First-principles data

Within DFT-r2SCAN, Mn2Au6Al (P42/mnm) is found to have a formation energy relative to the convex hull of 8 meV/atom, a cohesive energy of 3.70 eV atom⁻¹, an electronic density of states at the Fermi level N(EF) of 0.25 per eV per atom, a bare Sommerfeld coefficient of 5.22 mJ/(mol K²), a D_calc of 14.6 g/cc and a formation energy with SOC of -0.312 eV atom⁻¹. Within DFT-r2SCAN, TiIn (Pmma) is found to have a formation energy relative to the convex hull of 42 meV/atom, a cohesive energy of 3.76 eV atom⁻¹, an electronic density of states at the Fermi level N(EF) of 0.49 per eV per atom, a bare Sommerfeld coefficient of 2.32 mJ/(mol K²) and a D_calc of 6.94 g/cc. Within DFT-r2SCAN, Cu7Ag (Cmmm) is found to have a formation energy relative to the convex hull of 57 meV/atom, a cohesive energy of 3.71 eV atom⁻¹, an electronic density of states at the Fermi level N(EF) of 0.28 per eV per atom, a bare Sommerfeld coefficient of 5.36 mJ/(mol K²) and a D_calc of 9.41 g/cc. La2MgRh4Ga3 (P-4m2) was studied in DFT-r2SCAN, where its formation energy relative to the convex hull equals 0.0 meV/atom, its cohesive energy equals 4.81 eV atom⁻¹, its electronic density of states at the Fermi level N(EF) equals 0.43 per eV per atom, its bare Sommerfeld coefficient equals 10.2 mJ/(mol K²) and its D_calc equals 8.02 g/cc. Ba21Ge2O5 (Fd-3m) was studied in DFT-r2SCAN, where its formation energy relative to the convex hull equals 40 meV/atom, its cohesive energy equals 3.41 eV atom⁻¹, its electronic density of states at the Fermi level N(EF) equals 0.42 per eV per atom, its bare Sommerfeld coefficient equals 27.7 mJ/(mol K²) and its D_calc equals 4.33 g/cc. Ba2Ga3Al4Sn (P-4m2) was studied in DFT-r2SCAN, where its formation energy relative to the convex hull equals 37 meV/atom, its cohesive energy equals 3.42 eV atom⁻¹, its electronic density of states at the Fermi level N(EF) equals 0.23 per eV per atom, its bare Sommerfeld coefficient equals 5.3 mJ/(mol K²), its D_calc equals 4.96 g/cc and its formation energy with SOC equals -0.396 eV atom⁻¹. Ti4CO5 (C2/m) was studied in r²SCAN+U, where its formation energy relative to the convex hull equals 53 meV/atom, its electronic density of states at the Fermi level N(EF) equals 0.31 per eV per atom, its bare Sommerfeld coefficient equals 7.4 mJ/(mol K²) and its D_calc equals 4.30 g/cc. MgHfPd2Ga2 (P-3m1) was studied in DFT-r2SCAN, where its formation energy relative to the convex hull equals 54 meV/atom, its cohesive energy equals 4.28 eV atom⁻¹, its electronic density of states at the Fermi level N(EF) equals 0.47 per eV per atom, its bare Sommerfeld coefficient equals 6.60 mJ/(mol K²), its D_calc equals 9.18 g/cc and its formation energy with SOC equals -0.621 eV atom⁻¹. Hf8CoAu2 (C2/m) was studied in DFT-r2SCAN, where its formation energy relative to the convex hull equals 69 meV/atom, its cohesive energy equals 5.94 eV atom⁻¹, its electronic density of states at the Fermi level N(EF) equals 0.57 per eV per atom, its bare Sommerfeld coefficient equals 14.9 mJ/(mol K²), its D_calc equals 14.08 g/cc and its formation energy with SOC equals -0.279 eV atom⁻¹. HfAu4Al2 (R-3m) was studied in DFT-r2SCAN, where its formation energy relative to the convex hull equals 72 meV/atom, its cohesive energy equals 4.31 eV atom⁻¹, its electronic density of states at the Fermi level N(EF) equals 0.47 per eV per atom, its bare Sommerfeld coefficient equals 7.77 mJ/(mol K²), its D_calc equals 13.34 g/cc and its formation energy with SOC equals -0.451 eV atom⁻¹. Hf3ZrN (Pm-3m) was studied in DFT-r2SCAN, where its formation energy relative to the convex hull equals 83 meV/atom, its cohesive energy equals 6.68 eV atom⁻¹, its electronic density of states at the Fermi level N(EF) equals 0.81 per eV per atom, its bare Sommerfeld coefficient equals 9.60 mJ/(mol K²), its D_calc equals 11.61 g/cc and its formation energy with SOC equals -0.765 eV atom⁻¹. Within DFT-r2SCAN, MgIn2Ga3 (C2/c) is found to have a formation energy relative to the convex hull of 110 meV/atom, a cohesive energy of 2.47 eV atom⁻¹, an electronic density of states at the Fermi level N(EF) of 0.37 per eV per atom, a bare Sommerfeld coefficient of 5.22 mJ/(mol K²) and a D_calc of 6.03 g/cc.